Calculated properties

Formula & Symmetry & Method & Remark & Result \\
\hline
Sr2HfRuO6 & P4/mmm & DFT (PBE) & another spin order may be lower & total spin moment 2.00 μB/formula unit \\
LiCaGaN2 & P2_1/c & r²SCANh & - & net moment per formula unit 0.00 μB \\
RuPdGe & P4/nmm & DFT (r2SCAN) & doubtful; another spin order may be lower & total magnetic moment 1.31 μB/formula unit \\
Cs3Sb7 & R3c & r²SCAN+rVV10 & - & magnetic moment per formula unit 0.00 μB \\
NbO2(ClO2) & C2 & r²SCAN+rVV10 & - & total magnetic moment 0.00 μB per formula unit \\
Sr2BiTaO6 & P2_1/c & hybrid DFT (HSE06) & - & net magnetic moment 0.00 μB/formula unit \\
NdAlO3 & R-3c & DFT (PBEsol) & other calculations of this phase find no net moment & magnetic moment per formula unit 3.0 μB \\
CuHg(SeO3)2 & P2_1/c & RPBE & it relaxed far from the starting structure; in its own antiferromagnetic order & total magnetic moment 0.00 μB per formula unit \\
Ba2PtGa3 & Pmm2 & DFT (r2SCAN) & - & total magnetic moment 0.00 μB per formula unit \\
Sn2MoO4 & P2_1/c & HSE06+D3 & - & total spin moment 0.00 μB/formula unit \\
ScTaTcIr & Pmma & DFT (r2SCAN) & - & magnetic moment per formula unit 0.00 μB \\
Co2(PO4)F & C2/m & r²SCAN+U+rVV10 & - & total spin moment 0.00 μB/formula unit \\
BaZnPH & P4/nmm & DFT (r2SCAN) & - & net moment 0.00 μB/formula unit \\
OsC3O3ClF & P3_1 & PBE0 & - & magnetic moment per formula unit 0.00 μB \\
Y2MnCoPb2 & P-4m2 & DFT-LDA & another spin order may be lower & total spin moment per formula unit 3.25 μB \\
Hg3MnTe4 & P-43m & DFT (r2SCAN) & - & total magnetic moment 0.00 μB per formula unit \\
EuY2TaO7 & Cmcm & DFT (r2SCAN) & - & total spin moment 6.00 μB/formula unit \\
Fe4Au2Ge2Si5 & C2/m & DFT (PBE) & - & total magnetic moment 0.00 μB per formula unit \\
Co2Pd2PtMn4 & C2/m & TM & another spin order may be lower & magnetic moment 17.20 μB per formula unit \\
PbSn6GeS8 & Cm & r²SCAN+rVV10 & - & total spin moment 0.00 μB/formula unit \\
ZrIn3 & I4/mmm & DFT (r2SCAN) & - & magnetic moment 0.00 μB/formula unit \\
Ta3Al & Pm-3n & DFT (r2SCAN) & - & magnetic moment 0.00 μB per formula unit \\
Au4Ni3 & Cm & DFT (PBEsol) & another spin order may be lower & total spin moment 0.74 μB per formula unit \\
Ge5TeSe4 & Pm & DFT (r2SCAN) & - & magnetic moment 0.00 μB/formula unit \\